With the RPA on formation and cohesion (on PBEsol's orbitals), we obtain for LiCaYF₆ in P3 a formation energy by the RPA of -3.97 eV per atom and a cohesive energy by the RPA of 5.15 eV per atom.
With the RPA on formation and cohesion (on PBEsol's orbitals), we obtain for hexagonal lanthanum bromide a formation energy by the RPA of -2.21 eV per atom. In experiments on it, the formation enthalpy is -907.2 kJ/mol.
Calculations on beta-zirconium nitride chloride with the RPA on formation and cohesion (on PBE's orbitals) yield a formation energy by the RPA of -1.95 eV per atom and a cohesive energy by the RPA of 5.87 eV per atom.
With the RPA on formation and cohesion (on PBEsol's orbitals), we obtain for ScNiAs in P63/mmc (remark: from grey As) a formation energy by the RPA of -1.01 eV per atom.
Calculations on Rh2InAl in P4/mmm with the RPA on formation and cohesion (on PBEsol's orbitals) (remark: from fcc In) yield a formation energy by the RPA of -0.77 eV per atom.